DFT results

compound & case & method & E$_b$ (($\mathrm{Y_{Hf}}$-$\mathrm{Y_{Hf}}$)[2−] from $\mathrm{Y_{Hf}}$[−] + $\mathrm{Y_{Hf}}$[−], positive = bound) [eV] \\
\hline
baddeleyite-type hafnium dioxide & Y-Y pair ($\mathrm{Y_{Hf}}$–$\mathrm{Y_{Hf}}$) & r²SCAN & -0.18 \\